{"compound": "A-type La2O3", "system": "aluminum-vacancy pair (Al_La–V_O)", "method": "PBE0", "transition level above valence band (+2/+1) [eV]": 4.20, "transition level above valence band (+1/0) [eV]": 4.78, "transition level above valence band (0/-1) [eV]": 5.17, "transition level above valence band (-1/-2) [eV]": 5.32}
{"compound": "beta-Ca3N2", "method": "AMSET without the carriers' screening of phonons (r²SCAN's bands fitted to HSE06's, with spin-orbit coupling)", "mobility of holes at 600 K by AMSET [cm²/(V s)]": 2, "peak power factor with holes at 600 K by AMSET [μW/(cm K²)]": 7.0, "Seebeck coefficient with 10¹⁹ holes per cm³ at 600 K by AMSET [μV/K]": 586, "peak figure of merit with holes at 600 K for an assumed lattice": 0.38, "mobility of holes at 600 K by AMSET along the second-best axis [cm²/(V s)]": 2, "rate at which polar phonons scatter holes in the pure crystal at 600 K [per ps]": 328.9}
{"compound": "In2Te5(I)", "space_group": "Cc, no. 9", "system": "free carriers (electrons)", "method": "HSE06 with spin–orbit coupling", "Seebeck coefficient at 300 K (doping 1e+18 per cm³) [μV/K]": -415, "Seebeck coefficient at 300 K (doping 1e+19 per cm³) [μV/K]": -227, "Seebeck coefficient at 300 K (doping 1e+20 per cm³) [μV/K]": -90}
{"compound": "cubic MnRhAgSn", "space_group": "F-43m, no. 216", "method": "r²SCAN+SOC", "net moment [μB per atom]": 1.06}
{"compound": "orthorhombic AgAlSnSe4", "space_group": "Imma, no. 74", "method": "r²SCAN", "volume [Å³ per atom]": 24.1}
{"compound": "luzonite-type In3GaAs4", "space_group": "P-43m", "system": "Mg on In's site, in the growth that favours it most", "method": "r²SCAN+rVV10 with HSE06 band edges", "formation energy with Fermi level at valence band top (charge 0) [eV]": 0.83, "formation energy with Fermi level at valence band top (charge -1) [eV]": 0.85}
{"compound": "rhombohedral La8PSe4S3", "space_group": "R-3m, no. 166", "method": "r²SCAN+rVV10", "bulk modulus [GPa]": 79}
{"compound": "orthorhombic YWN3", "space_group": "Cmcm, no. 63", "method": "r²SCAN", "elastic constant (C44) [GPa]": 53.0, "elastic constant (C55) [GPa]": 81.5, "elastic constant (C66) [GPa]": 74.0}
{"compound": "orthorhombic InGa4PAs4", "space_group": "Imm2, no. 44", "method": "MACE-MPA-0 (machine-learned potential)", "volume [Å³ per atom]": 24.2}
{"compound": "orthorhombic Sr2CdSi", "space_group": "Amm2, no. 38", "method": "HSEsol", "calculated band gap [eV]": 0.00}
{"compound": "hexagonal Ca2Mg2CuP3", "space_group": "P63/mmc, no. 194", "method": "r²SCAN", "mean Bader charge (Ca) [e]": 1.45, "mean Bader charge (Mg) [e]": 1.61, "mean Bader charge (Cu) [e]": -0.04, "mean Bader charge (P) [e]": -2.03}
{"compound": "hexagonal Te2Se", "space_group": "P63mc, no. 186", "system": "uniaxial strain ε = +3% along [1-100]", "method": "HSE06+D3", "lattice constant c [Å]": 12.53, "density [g/cm³]": 6.127, "mean distance to the nearest neighbour [Å]": 2.854, "shortest distance from Te to its first shell of neighbours [Å]": 2.800, "longest distance from Te to its first shell of neighbours [Å]": 3.000, "mean transverse strain [%]": -0.884}